DFT results

Crystal	Space group	Case	Functional	Remark	Result
ZrMoS$_2$Te$_2$	Cm	nanosheet, 1-layer	HISS	doubtful	surface electron affinity 6.10 eV
Ba2LuAgO4	P4/mmm	-	DFT (PBEsol)	-	mean electron effective mass 1.32 m_e
tetragonal CuInSe$_2$(110)/tetragonal ZnSnP$_2$(110) heterojunction	-	-	hybrid DFT (HSE06)	not checked against measurements	valence offset (film less substrate) 0.10 eV; conduction offset (film less substrate) -0.88 eV
ZnSiP	C2/m	T = 600 K	DFT (r2SCAN)	-	median free path (heat carriers) 13 nm; median speed (heat carriers) 3.4 km/s; median lifetime (heat carriers) 3.3 ps